Computed values

Within r²SCAN with HSE06 band edges, P vacancy in Zn2Si2AsP3 (C2) (site 2b at 0 0.74 0.5, in the growth that favours it most) is found to have a formation energy at the VBM for charge state -3 of 8.08 eV. P on S's site in HfS3 (P21/m) (site 2e at 0.03 0.25 0.83, in the growth that favours it most) was studied in r²SCAN+rVV10 with HSE06 band edges, where its formation energy at the VBM for charge state +3 equals 0.48 eV, its formation energy at the VBM for charge state +2 equals 0.69 eV, its formation energy at the VBM for charge state +1 equals 1.11 eV, its formation energy at the VBM for charge state 0 equals 2.13 eV and its formation energy at the VBM for charge state -1 equals 3.38 eV. A fluorine dopant on a tellurium site in InAlTe₃ (Cc, No. 9) (site 4a at 0.39 0.43 0.65, in the growth that favours it most) was studied in r²SCAN+rVV10 with HSE06 band edges, where its formation energy at the VBM for charge state +1 equals 0.98 eV, its formation energy at the VBM for charge state 0 equals 1.59 eV and its formation energy at the VBM for charge state -1 equals 2.20 eV. Within r²SCAN+rVV10 with HSE06 band edges, a fluorine dopant on a selenium site in ε-GaSe (site 2g at 0 0 0.35, in the growth that favours it most) is found to have a formation energy at the VBM for charge state +1 of 1.06 eV, a formation energy at the VBM for charge state 0 of 1.77 eV and a formation energy at the VBM for charge state -1 of 2.58 eV. Within r²SCAN with HSE06 band edges, a promethium dopant on a bismuth site in BiMgVO₅ (P2₁/c, No. 14) (in the growth that favours it most) (remark: further charges may be stable) is found to have a formation energy at the VBM for charge state +2 of 0.01 eV, a formation energy at the VBM for charge state +1 of 0.11 eV and a formation energy at the VBM for charge state 0 of 0.81 eV. An aluminum-on-yttrium antisite in YAlF₆ (Fm3̄m, No. 225) (in the growth that favours it most) was studied in r²SCAN with HSE06 band edges (remark: further charges may be stable), where its formation energy at the VBM for charge state +1 equals -1.47 eV and its formation energy at the VBM for charge state 0 equals 1.28 eV. A ruthenium monovacancy in Nb₂NiRuSn₂ (I4̄2d, No. 122) (in the growth that favours it most) was studied in r²SCAN with HSE06 band edges, where its formation energy at the VBM for charge state +2 equals 0.90 eV, its formation energy at the VBM for charge state +1 equals 1.44 eV and its formation energy at the VBM for charge state 0 equals 2.00 eV. K on Ba's site in Ba5Se4S (Immm) (site 2a at 0 0 0, in the growth that favours it most) was studied in r²SCAN+rVV10 with HSE06 band edges (remark: further charges may be stable), where its formation energy at the VBM for charge state +1 equals 1.82 eV, its formation energy at the VBM for charge state 0 equals 0.94 eV and its formation energy at the VBM for charge state -1 equals 1.28 eV. Within r²SCAN+rVV10 with HSE06 band edges, F on Te's site in Cu2HgSnTe4 (I-42m) (in the growth that favours it most) (remark: further charges may be stable) is found to have a formation energy at the VBM for charge state +1 of 1.45 eV and a formation energy at the VBM for charge state -1 of 2.14 eV. A chromium dopant on a zinc site in Sr₂ZnP₂ (Ibam, No. 72) (in the growth that favours it most) was studied in r²SCAN+rVV10 with HSE06 band edges (remark: further charges may be stable), where its formation energy at the VBM for charge state +2 equals -0.57 eV, its formation energy at the VBM for charge state +1 equals -0.20 eV, its formation energy at the VBM for charge state 0 equals 0.45 eV and its formation energy at the VBM for charge state -1 equals 1.47 eV. Within r²SCAN+rVV10 with HSE06 band edges, a phosphorus dopant on a sulfur site in triclinic NbS₃ (site 2i at 0.04 0.13 0.84, in the growth that favours it most) is found to have a formation energy at the VBM for charge state +1 of 0.64 eV, a formation energy at the VBM for charge state 0 of 1.18 eV and a formation energy at the VBM for charge state -1 of 2.12 eV. O vacancy in anti-Ruddlesden-Popper Ba4Sb2O (I4/mmm) (in the growth that favours it most) was studied in r²SCAN+rVV10 with HSE06 band edges (remark: further charges may be stable; The perfect crystal gains by a distortion that a defect or a carrier set off in another calculation, so it is probably unstable at 0 K, and these numbers are for the undistorted form), where its formation energy at the VBM for charge state +2 equals -1.31 eV and its formation energy at the VBM for charge state +1 equals -1.11 eV.